Within DFT (r2SCAN), monoclinic Ag2Ba3Si2 (#12) is found to have a Bader volume averaged over Ba sites of 30.2 Å3, a Bader volume averaged over Ag sites of 29.9 Å3 and a Bader volume averaged over Si sites of 35.0 Å3.
monoclinic MgO6P2 (#15) was studied in DFT (r2SCAN), where its Bader volume averaged over Mg sites equals 4.6 Å3, its Bader volume averaged over P sites equals 2.7 Å3 and its Bader volume averaged over O sites equals 15.1 Å3.
Within DFT (r2SCAN), orthorhombic C4RhTi6 (#63) is found to have a Bader volume averaged over Ti sites of 9.0 Å3, a Bader volume averaged over Rh sites of 23.7 Å3 and a Bader volume averaged over C sites of 13.1 Å3.
Within DFT (r2SCAN), NaGaNb(PO4)3 (R3c) is found to have a Bader volume averaged over Na sites of 9.5 Å3, a Bader volume averaged over Ga sites of 6.6 Å3, a Bader volume averaged over Nb sites of 8.8 Å3, a Bader volume averaged over P sites of 2.8 Å3 and a Bader volume averaged over O sites of 16.3 Å3.
Within DFT (r2SCAN), tetragonal NiPd3Sb4Sr2 (#115) is found to have a Bader volume averaged over Sr sites of 19.4 Å3, a Bader volume averaged over Ni sites of 17.0 Å3, a Bader volume averaged over Pd sites of 22.5 Å3 and a Bader volume averaged over Sb sites of 26.4 Å3.
Within DFT (r2SCAN), NbCo4Ir (F-43m) is found to have a Bader volume averaged over Nb sites of 12.7 Å3, a Bader volume averaged over Co sites of 10.7 Å3 and a Bader volume averaged over Ir sites of 18.8 Å3.
Within DFT (r2SCAN), tetragonal Ir2MnTa (#139) is found to have a Bader volume averaged over Ta sites of 12.1 Å3, a Bader volume averaged over Mn sites of 10.0 Å3 and a Bader volume averaged over Ir sites of 19.1 Å3.
Within DFT (r2SCAN), rhombohedral FeLaSi2 (#166) is found to have a Bader volume averaged over La sites of 22.7 Å3, a Bader volume averaged over Fe sites of 15.3 Å3 and a Bader volume averaged over Si sites of 18.3 Å3.
Tl9CmTe6 (I4/m) was studied in r2SCAN+rVV10, where its Bader volume averaged over Tl sites equals 29.3 Å3, its mean atomic basin volume of curium from Bader analysis equals 22.2 Å3 and its Bader volume averaged over Te sites equals 39.2 Å3.
monoclinic Cd2Rb2SSe2 (#12) was studied in r2SCAN+rVV10, where its Bader volume averaged over Rb sites equals 29.3 Å3, its Bader volume averaged over Cd sites equals 21.4 Å3, its Bader volume averaged over Se sites equals 40.1 Å3 and its Bader volume averaged over S sites equals 33.1 Å3.
Y2CuAgSn2 (Pm) was studied in DFT (r2SCAN), where its Bader volume averaged over Y sites equals 16.6 Å3, its Bader volume averaged over Cu sites equals 19.7 Å3, its Bader volume averaged over Ag sites equals 24.7 Å3 and its Bader volume averaged over Sn sites equals 32.5 Å3.
monoclinic C4H14F4N2Si (#14) was studied in r2SCAN+rVV10, where its Bader volume averaged over N sites equals 11.0 Å3, its Bader volume averaged over H sites equals 5.5 Å3, its Bader volume averaged over Si sites equals 2.5 Å3, its Bader volume averaged over C sites equals 9.2 Å3 and its Bader volume averaged over F sites equals 14.5 Å3.
Y2NiZn2 (C2/m) was studied in DFT (r2SCAN), where its Bader volume averaged over Y sites equals 17.3 Å3, its Bader volume averaged over Ni sites equals 20.1 Å3 and its Bader volume averaged over Zn sites equals 23.1 Å3.
Within r2SCAN+rVV10, monoclinic GeRbS3Tl (#12) is found to have a Bader volume averaged over Rb sites of 28.2 Å3, a Bader volume averaged over Tl sites of 31.2 Å3, a Bader volume averaged over Ge sites of 12.9 Å3 and a Bader volume averaged over S sites of 32.4 Å3.
Within r2SCAN+rVV10, SrCa2BiN (P4/mmm) is found to have a Bader volume averaged over Sr sites of 19.0 Å3, a Bader volume averaged over Ca sites of 14.9 Å3, a Bader volume averaged over Bi sites of 54.4 Å3 and a Bader volume averaged over N sites of 20.8 Å3.
monoclinic C12H12AlCl2N (#4) was studied in r2SCAN+rVV10, where its Bader volume averaged over N sites equals 9.7 Å3, its Bader volume averaged over H sites equals 6.6 Å3, its Bader volume averaged over Al sites equals 4.8 Å3, its Bader volume averaged over C sites equals 11.2 Å3 and its Bader volume averaged over Cl sites equals 36.6 Å3.